Computed values

ZnN6 (space group C2) | PET-MAD-S 1.6 (machine-learned potential) | volume of the unit cell 402.9 Å³ | number of atoms in the cell 28